| Compound | Symmetry | Method | Mean nearest-neighbour (NN) distance of zirconium for a coordination number of 14 [Å] | Mean nearest-neighbour (NN) distance of titanium for a coordination number of 14 [Å] |
|---|---|---|---|---|
| ordered ScZr0.25Ti0.75In | C2/m, No. 12 | r²SCAN | 3.226 | 3.201 |